Calculated properties

| compound | symmetry | theory | remark | result |
|---|---|---|---|---|
| cubic K3Sb | - | PET-MAD-S 1.6 (machine-learned potential) | - | volume of the conventional unit cell 598.6 Å³; number of atoms in the cell 16; volume per atom 37.42 Å³ |
| V2IrCu | P4/mmm | MACE-MPA-0 (machine-learned potential) | - | volume of the conventional unit cell 53.87 Å³; number of formula units Z 1; volume per atom 13.47 Å³ |
| Ni2Cu3Al3 | P4mm | GGA-PBEsol | - | volume of the conventional unit cell 97.77 Å³; number of atoms in the cell 8 |
| TiGe5 | P21/m | r²SCAN | - | volume of the conventional unit cell 1396 Å³; number of atoms in the cell 72; volume per atom 19.39 Å³ |
| BaPdH6 | R-3m | HSE | - | volume of the conventional unit cell (hexagonal axes, 24 atoms) 287.1 Å³ |
| CaMgAsBr | P4/nmm | MACE-MPA-0 (machine-learned potential) | - | volume of the conventional unit cell 208.4 Å³; number of formula units Z 2 |
| Cs2GeSi | C2/c | r²SCAN | - | volume of the conventional unit cell 1291 Å³; number of formula units Z 8; volume per atom 40.34 Å³ |
| PbTaNbV2O11 | R3m | GGA-PBEsol | - | volume of the conventional unit cell (hexagonal axes) 723.5 Å³; number of formula units Z 3 |
| Ti5TaIr2 | P-4m2 | SevenNet-l3i5 (machine-learned potential) | - | volume of the conventional unit cell 128.4 Å³; number of atoms in the cell 8; volume per atom 16.05 Å³ |
| Pb5SnS6 | C2/m | DFT-LDA | - | volume of the conventional unit cell (24 atoms) 592.9 Å³ |
| CuHf2As3 | P-4m2 | HSE | - | volume of the conventional unit cell 108.5 Å³; number of atoms in the cell 6 |
| IrPt2Cu | Pmmm | DFT-LDA | - | volume of the conventional unit cell (4 atoms) 55.18 Å³ |
| TiTa2Si2B4 | Immm | r²SCAN | - | volume of the conventional unit cell (Z = 2) 189.9 Å³; volume per atom 10.55 Å³ |
| rock-salt HfC | - | GGA-PBE | - | volume of the conventional unit cell 101.1 Å³; number of atoms in the cell 8 |
| Li5Cd2N3 | R-3m | r²SCAN | - | volume of the conventional unit cell (hexagonal axes) 699.0 Å³; number of atoms in the cell 60; volume per atom 11.65 Å³ |
| LaYN2 | P4/mmm | PET-OMAD-S (machine-learned potential) | - | volume of the conventional unit cell (4 atoms) 65.57 Å³; volume per atom 16.39 Å³ |
| SrW2O6 | C2/m | r²SCAN | - | volume of the conventional unit cell (Z = 2) 252.2 Å³ |
| MgZr3Ru2 | P4/mmm | r²SCAN | - | volume of the conventional unit cell (Z = 1) 111.9 Å³ |
| rutile MoO2 | P42/mnm | GGA-PBE | doubtful: the cells may be in different spin or electronic states, so their differences needn't come from the stated change | volume of the conventional unit cell (6 atoms) 69.74 Å³ |
| CIN | R3m | HSE06+D3 | - | volume of the conventional unit cell (hexagonal axes) 253.8 Å³; number of formula units Z 3; volume per atom 28.20 Å³ |
| CdMg2STe2 | C222 | r²SCAN | - | volume of the conventional unit cell 324.7 Å³; number of formula units Z 2; volume per atom 27.06 Å³ |
| VMnGa | P63/mmc | r²SCAN | - | volume of the conventional unit cell (6 atoms) 85.38 Å³; volume per atom 14.23 Å³ |
| CaBi2 | Cmcm | r²SCAN | - | volume of the conventional unit cell 374.3 Å³; number of atoms in the cell 12 |
| Ga2TeSe4 | C2/m | DFT-LDA | - | volume of the conventional unit cell 348.7 Å³; number of formula units Z 2 |